Calculated properties

## monoclinic Sr₂Au₂Zn₃ in C2/m
r²SCAN results
permittivity at 633 nm (ε1): -9.4
permittivity at 633 nm (ε2): 15

## monoclinic Mn₂GaN in C2/m
r²SCAN results
permittivity at 633 nm (ε1): -3.4
permittivity at 633 nm (ε2): 20

## monoclinic Pd₇Au₅ in C2/m
r²SCAN results
permittivity at 633 nm (ε1): -8.2
permittivity at 633 nm (ε2): 19

## monoclinic Ni₄Au₂Ge₇ in C2/m
r²SCAN results
permittivity at 633 nm (ε1): -2.8
permittivity at 633 nm (ε2): 28

## LaY2Cu2 in P4/mbm
r²SCAN results
permittivity at 633 nm (ε1): -11
permittivity at 633 nm (ε2): 13

## cubic TiCo₂Zn in Fm3̄m
r²SCAN results
permittivity at 633 nm (ε1): 7.4
permittivity at 633 nm (ε2): 22

## tetragonal SrPd₄P₂ in P4₂/mnm
r²SCAN results
permittivity at 633 nm (ε1): -5.5
permittivity at 633 nm (ε2): 12

## SrMgPtAg in R3m
r²SCAN results
permittivity at 633 nm (ε1): -8.6
permittivity at 633 nm (ε2): 9.8

## Sc2MgInN in P4/mmm
r²SCAN results
permittivity at 633 nm (ε1): 9.3
permittivity at 633 nm (ε2): 15

## monoclinic Y₃RhTe in P2₁/m
r²SCAN+rVV10 results
permittivity at 633 nm (ε1): 2.1
permittivity at 633 nm (ε2): 9.2

## Y2Cu5Zn5 in Pmmm
r²SCAN results
permittivity at 633 nm (ε1): -13
permittivity at 633 nm (ε2): 8.1

## cubic SrYPd₄ in F4̄3m
r²SCAN results
permittivity at 633 nm (ε1): -7.2
permittivity at 633 nm (ε2): 17